SnGe3STe3 (space group Pm) / optB88-vdW / lowest zone-center optical phonon frequency (negative if imaginary): 50.93 cm⁻¹
Sc2Se (space group P4/nmm), fixed Sc2S cell / hybrid DFT (HSE06) / lowest zone-center optical phonon frequency (negative if imaginary): 99.46 cm⁻¹